First-principles data

| compound | space group | theory | result |
|---|---|---|---|
| RuMoBaP2 | I-4m2 | r²SCAN | Ba 5d partial density of states at the Fermi level per eV per Ba atom 0.15; Mo 4d partial density of states at the Fermi level per eV per Mo atom 1.45; Ru 4d partial density of states at the Fermi level per eV per Ru atom 0.96; P 3p partial density of states at the Fermi level per eV per P atom 0.13 |
| Pd6Ba2Sb | C2/m | r²SCAN | Ba 5d partial density of states at the Fermi level per eV per Ba atom 0.36; Pd 4d partial density of states at the Fermi level per eV per Pd atom 0.43; Sb 5s partial density of states at the Fermi level per eV per Sb atom 0.070; Sb 5p partial density of states at the Fermi level per eV per Sb atom 1.12 |
| Ag2Zn5 | R-3m | r²SCAN | Ag 4d partial density of states at the Fermi level per eV per Ag atom 0.026; Zn 3d partial density of states at the Fermi level per eV per Zn atom 0.004 |
| Ce2Pt4Si2P | Cm | r²SCAN | Ce 5d partial density of states at the Fermi level per eV per Ce atom 0.37; Ce 4f partial density of states at the Fermi level per eV per Ce atom 0.96; Pt 5d partial density of states at the Fermi level per eV per Pt atom 0.25; Si 3p partial density of states at the Fermi level per eV per Si atom 0.27; P 3p partial density of states at the Fermi level per eV per P atom 0.12 |
| PdLa | Pnma | r²SCAN | La 5d partial density of states at the Fermi level per eV per La atom 0.85; La 4f partial density of states at the Fermi level per eV per La atom 0.076; Pd 4d partial density of states at the Fermi level per eV per Pd atom 0.10 |
| Sc2CO | R-3m | r²SCAN | Sc 3d partial density of states at the Fermi level per eV per Sc atom 0.022; C 2p partial density of states at the Fermi level per eV per C atom 0.034; O 2p partial density of states at the Fermi level per eV per O atom 0.007 |
| Rh5Mg2GeP2 | P4/mbm | r²SCAN | Rh 4d partial density of states at the Fermi level per eV per Rh atom 0.38; Ge 4s partial density of states at the Fermi level per eV per Ge atom 0.042; Ge 4p partial density of states at the Fermi level per eV per Ge atom 0.27; P 3p partial density of states at the Fermi level per eV per P atom 0.22 |
| Ir2CaGe2 | I4/mmm | r²SCAN | Ca 3d partial density of states at the Fermi level per eV per Ca atom 0.18; Ir 5d partial density of states at the Fermi level per eV per Ir atom 0.25; Ge 4s partial density of states at the Fermi level per eV per Ge atom 0.033; Ge 4p partial density of states at the Fermi level per eV per Ge atom 0.16 |
| Y3Co3Si7 | Amm2 | r²SCAN | Y 4d partial density of states at the Fermi level per eV per Y atom 0.47; Co 3d partial density of states at the Fermi level per eV per Co atom 0.68; Si 3p partial density of states at the Fermi level per eV per Si atom 0.21 |
| Ba2Pd4CuGa3 | P-4m2 | r²SCAN | Ba 5d partial density of states at the Fermi level per eV per Ba atom 0.49; Pd 4d partial density of states at the Fermi level per eV per Pd atom 0.22; Cu 3d partial density of states at the Fermi level per eV per Cu atom 0.10; Ga 4s partial density of states at the Fermi level per eV per Ga atom 0.074; Ga 4p partial density of states at the Fermi level per eV per Ga atom 0.68 |
| Cr3Mn2KTe8 | C2/m | r2SCAN+rVV10 | Mn 3d partial density of states at the Fermi level per eV per Mn atom 0.22; Cr 3d partial density of states at the Fermi level per eV per Cr atom 0.23; Te 5s partial density of states at the Fermi level per eV per Te atom 0.013; Te 5p partial density of states at the Fermi level per eV per Te atom 0.47 |
| ZnCu2La | Pnma | r²SCAN | La 5d partial density of states at the Fermi level per eV per La atom 0.84; La 4f partial density of states at the Fermi level per eV per La atom 0.12; Cu 3d partial density of states at the Fermi level per eV per Cu atom 0.081; Zn 3d partial density of states at the Fermi level per eV per Zn atom 0.008 |